TM gives neutral antisite tellurium on the mercury sublattice (TeHg) in cesium rubidium mercury telluride CsRbHgTe (F4̄3m) (simulation box of 32 atoms) (remark: doubtful: the moment doesn't fit the electron count, so bands are partly filled on this k-mesh) a total magnetization of the cell of 0.993 Bohr magnetons and a largest local magnetic moment (spin contribution) of 0.264 Bohr magnetons.
r2SCAN predicts that Y₄NiGa₁₂ intermetallic (Im3̄m) has a λ_dip (reflectance) of 720 nm and a reflectance at the dip of 62 %.
r²SCAN+U predicts that Ni₂Co(PO₄)₂ (P2₁) has a ⟨μ_spin(Co)⟩ including induced moments of 3 Bohr magnetons.
r²SCAN+rVV10 with HSE06 band edges gives Mg vacancy in MgCdZn2Se4 (I-42m) (in the growth that favours it most) (remark: further charges may be stable) a formation energy at the VBM for charge state +2 of 1.31 eV, a formation energy at the VBM for charge state 0 of 2.22 eV, a formation energy at the VBM for charge state -1 of 2.70 eV and a formation energy at the VBM for charge state -2 of 3.91 eV.
r2SCAN gives VIrGa intermetallic (P6̄2m) an elastic constant C11 of 387 GPa, an elastic constant C12 of 204 GPa, an elastic constant C13 of 95.1 GPa, an elastic constant C33 of 345 GPa and an elastic constant C44 of 79.1 GPa.
r2SCAN gives the gadolinium yttrium oxide Gd₅Y₃O₁₂ (I2₁2₁2₁) (temperature: 300 K) a κL of 9.8 W m⁻¹ K⁻¹, an isotopically pure lattice thermal conductivity of 9.8 W m⁻¹ K⁻¹, a lattice thermal conductivity at a crystallite size of 100 nm of 4.5 W m⁻¹ K⁻¹, a phonon thermal diffusivity of 4.4 mm²/s, a constant-volume volumetric heat capacity ρc_v of 2.22 MJ/(m³ K) and a heat-capacity-weighted phonon–phonon linewidth in per cent of frequency of 1.5.
r2SCAN gives Y₃Pt₈In intermetallic (R3m) an Y 4d projected DOS at the Fermi level (states/eV per Y atom) of 0.69, a Pt 5d projected DOS at the Fermi level (states/eV per Pt atom) of 0.42, an In 5s projected DOS at the Fermi level (states/eV per In atom) of 0.059 and an In 5p projected DOS at the Fermi level (states/eV per In atom) of 0.84.
r2SCAN gives the rubidium barium rhodium oxide Rb₃Ba₂RhO₆ (C2/m) an average electron effective mass of 3.60 m_e.
r²SCAN+DMFT at 600 K with a fixed double counting predicts that Ti₃Ta₃Mn₆Ge₂Si₄ (P6̄2m) (double counting: fixed, bands: r2scan, kelvin: 600) has a spectral weight on magnetic ions normalised to the total at the poorer edge of the DMFT energy gap, assigned 0 if there is no gap or a broad band sets it of 0.00 %.
r²SCAN+rVV10 with HSE06 band edges predicts that an Au(111) contact on Bi₂Se₃O₁₀(110) (remark: this method failed a lab check: a barrier's change between two metals on one substrate) has a p-type barrier height of 3.00 eV.
r2SCAN gives the terbium osmium silicide TbOs₂Si₂ (I4/mmm) a density of states at the Fermi energy including spin-orbit interaction of 0.51 per eV per atom.
r2SCAN predicts that electron self-trapping in calcium bismuth oxide CaBi₄O₉ (P2/c) has a self-trapping energy EST of 0.45 eV, a level position below the CBM of 1.19 eV and an energy cost of the lattice distortion of 0.74 eV.
r²SCAN+rVV10 gives Nb₃InBi₅ intermetallic (P6/mmm) a mean atoms-in-molecules (AIM) charge on Nb of 0.59 e, a mean atoms-in-molecules (AIM) charge on In of 0.38 e and a mean atoms-in-molecules (AIM) charge on Bi of -0.43 e.
r2SCAN gives LuBiTeO₆ (P2₁2₁2₁) a formation energy from the elements of -1.98 eV per atom.
r²SCAN + SOC predicts that Co₃Ni₂Ir₄ intermetallic (C2/m) has a m_orb(Ni) for M ∥ [0.15 0 1] of 0.054 Bohr magnetons.
r2SCAN gives the magnesium palladium phosphide MgPd₈P₂ (C2/m) a R at λ = 450 nm of 52 %, a R at λ = 550 nm of 53 %, a R at λ = 633 nm of 57 % and a R at λ = 650 nm of 57 %.
r²SCAN with HSE06 band edges predicts that interstitial Be in Cd2BeO3 (Cmc21) (in the growth that favours it most) (remark: further charges may be stable) has a formation energy at the VBM for charge state +2 of -1.62 eV and a formation energy at the VBM for charge state 0 of 2.53 eV.
DD-r²SCANH predicts that BeB₁₂N₂ (R3̄m) has an Eg^dir − Eg (DD-r2SCANH) of 0.01 eV.
HISS gives a (110) surface slab of titanium carbide Ti₆C₅ (thickness ~9 Å, Zr replacing the outermost Ti atoms) a DOS within ~0.2 eV of EF of 0.344 states/eV per atom.
r2SCAN gives Sr₃SnOSe₄ (Pca2₁) a computed energy band gap of 2.25 eV.
r2SCAN predicts that the cesium calcium hydride Cs₄Ca₃H₁₀ (I4/mmm) has a convex hull distance ΔE_hull of 4 meV per atom, a crystal binding energy relative to isolated atoms of 2.39 eV per atom and a calculated density of 3.06 g cm⁻³.
r²SCAN+U predicts that the barium vanadium oxide Ba₂V₂O₅ (P4/mmm) has an interband imaginary permittivity ε″ at 3 eV of 2.7 and an interband imaginary permittivity ε″ at 5 eV of 2.3.
r2SCAN gives La3Co2Ga9 (Immm) a La 5d projected DOS at the Fermi level (states/eV per La atom) of 0.30, a La 4f projected DOS at the Fermi level (states/eV per La atom) of 0.051, a Co 3d projected DOS at the Fermi level (states/eV per Co atom) of 0.54, a Ga 4s projected DOS at the Fermi level (states/eV per Ga atom) of 0.019 and a Ga 4p projected DOS at the Fermi level (states/eV per Ga atom) of 0.13.
r2SCAN predicts that Ca₃Cu₂Ga₂ intermetallic (Pbcm) has an average Bader volume per Ca atom of 15.4 Å³, an average Bader volume per Cu atom of 22.7 Å³ and an average Bader volume per Ga atom of 31.1 Å³.